Simulation summary

| crystal | symmetry | method | remark | result |
|---|---|---|---|---|
| NpMn2 | No. 227 | DFT (PBEsol) | doubtful: the run may have ended in a false, metastable or unconverged electronic or spin state | conventional cell volume (Z = 8) 316.7 Å³; volume per atom 13.20 Å³ |
| K2AgSb | No. 63 | DFT (PBE) | - | conventional cell volume 563.8 Å³; number of atoms in the cell 16 |
| ScSb3Se4S2 | Pm | vdW-DF-cx | - | conventional cell volume 250.6 Å³; number of formula units Z 1 |
| beta-arsenic telluride | No. 166 | r²SCAN+rVV10 | - | conventional cell volume (hexagonal axes, 15 atoms) 426.9 Å³ |
| Tl2Ga2SeTe3 | No. 42 | DFT (PBEsol) | - | conventional cell volume 913.7 Å³; number of atoms in the cell 32 |
| Mo2As2P | No. 38 | MACE-MPA-0 (machine-learned potential) | - | conventional cell volume 165.4 Å³; number of formula units Z 2; volume per atom 16.54 Å³ |
| MgIn2SnAs4 | No. 121 | PBE0+SOC | - | conventional cell volume (Z = 2) 447.7 Å³ |
| ordered KCl0.6Br0.4 | No. 166 | PET-MAD-S 1.6+D3(BJ) (machine-learned potential) | - | conventional cell volume (hexagonal axes, 30 atoms) 963.2 Å³; volume per atom 32.11 Å³ |